First-principles data

Task: estimate the LDA result for GaCuTeSe (No. 9).
Answer: unit cell volume 372.7 Å³ and number of atoms in the cell 16

Task: estimate the revPBE+D3 result for rock-salt CsF (No. 225).
Answer: volume of the unit cell (Z = 4) 232.9 Å³ and volume per atom 29.11 Å³

Q: What does r2SCAN give for HgSeSO₇ (No. 4)?
A: The unit cell volume is 319.8 Å³ and the number of atoms in the cell is 20.

Q: What does PBEsol give for SnTaTi (No. 139)?
A: The volume of the conventional unit cell (12 atoms) is 228.1 Å³.

Q: What does r2SCAN give for Zn₃Hf₃N (No. 227)?
A: The volume of the unit cell (112 atoms) is 1704 Å³.

Task: estimate the PET-MAD-S 1.6+D3(BJ) (machine-learned potential) result for K2Na2PoSe (P4/nmm).
Answer: unit-cell volume (Z = 2) 378.7 Å³

Task: estimate the r2SCAN result for Ni₂CoB₃ (No. 12).
Answer: conventional cell volume 187.2 Å³, number of formula units Z 4 and volume per atom 7.799 Å³

Q: What does HSE06 give for RbPdH3 (P63/mmc)?
A: The unit-cell volume is 165.4 Å³ and the number of atoms in the cell is 10.

Task: estimate the PET-OMAD-S (machine-learned potential) result for HgCdSeTe (Pmm2).
Answer: unit-cell volume (4 atoms) 125.6 Å³

Q: What does r2SCAN give for Ta₂HfC (No. 65)?
A: The volume of the unit cell (8 atoms) is 128.2 Å³.

Q: What does r²SCAN+rVV10 give for Fr2LiTmAt6 (Fm-3m)?
A: The unit cell volume is 1799 Å³ and the number of atoms in the cell is 40.

Task: estimate the mBEEF result for AuSrO₂ (No. 123).
Answer: volume of the unit cell (4 atoms) 61.59 Å³

Task: estimate the r²SCANh result for Ti₃La₄O₁₂ (No. 159).
Answer: conventional cell volume (Z = 2) 476.9 Å³

Q: What does r2SCAN give for RhScSrS₄ (No. 62)?
A: The volume of the conventional unit cell (Z = 4) is 558.3 Å³.

Task: estimate the r2SCAN result for ZnHf2S4 (P-3m1).
Answer: unit cell volume 288.0 Å³ and number of formula units Z 2

Task: estimate the PBEsol result for Al₂Cu₃Pt₂ (No. 160).
Answer: unit-cell volume (hexagonal axes, Z = 3) 282.9 Å³

Q: What does r2SCAN give for HgNa₂Cl₄ (No. 65)?
A: The volume of the unit cell is 353.9 Å³, the number of atoms in the cell is 14 and the volume per atom is 25.28 Å³.

Task: estimate the PET-OMATPES (a learned potential that was trained on r²SCAN), at its own relaxed structure and not DFT's result for Heusler AlNbNi₂.
Answer: unit cell volume 211.7 Å³ and number of atoms in the cell 16

Q: What does MACE-MPA-0 (machine-learned potential) give for CdCu₂GeSe₂Te₂ (No. 5)?
A: The conventional cell volume is 429.1 Å³, the number of formula units Z is 2 and the volume per atom is 26.82 Å³.

Task: estimate the r2SCAN result for C15 Pt₂Er.
Answer: conventional cell volume 439.0 Å³ and number of formula units Z 8

Q: What does r²SCAN+rVV10 give for Sn₃Co₄LuSb₉ (No. 146)?
A: The unit cell volume (hexagonal axes) is 1118 Å³ and the number of atoms in the cell is 51.

Task: estimate the PET-OMat-S+D3(BJ) (machine-learned potential) result for In₂SeS (No. 8).
Answer: volume of the unit cell 666.6 Å³ and number of formula units Z 6

Task: estimate the LDA result for CuAuSn (I4/mmm).
Answer: unit cell volume 208.2 Å³, number of formula units Z 4 and volume per atom 17.35 Å³

Q: What does r²SCAN+rVV10 give for CsCuCl2 (Pa-3)?
A: The unit cell volume is 583.7 Å³ and the number of formula units Z is 4.